{"compound": "PtZrS₄", "space_group": "P2/c", "system": "under 1 GPa", "method": "r2SCAN+D3(BJ)-ATM", "directionally averaged hole effective mass (harmonic mean) [m_e]": 0.746}
{"compound": "zinc-blende BP", "space_group": "F-43m", "system": "biaxially strained by -3% in the (111) plane", "method": "DFT (PBEsol)", "directionally averaged hole effective mass (harmonic mean) [m_e]": 0.283, "energy difference ΔE with respect to the unstrained lattice [meV/atom]": 32.74, "mean in-plane stress σ∥ (positive = tensile) [GPa]": -15.43}
{"compound": "ZrSiC₂", "space_group": "R3m", "system": "uniaxial strain ∥ [0001]: +2.25%", "method": "mBJ", "directionally averaged hole effective mass (harmonic mean) [m_e]": 0.752}
{"compound": "ordered K₀.₅Li₀.₅HS", "space_group": "P-4m2", "system": "under 16 GPa", "method": "PBE+D3(BJ)", "directionally averaged hole effective mass (harmonic mean) [m_e]": 0.893}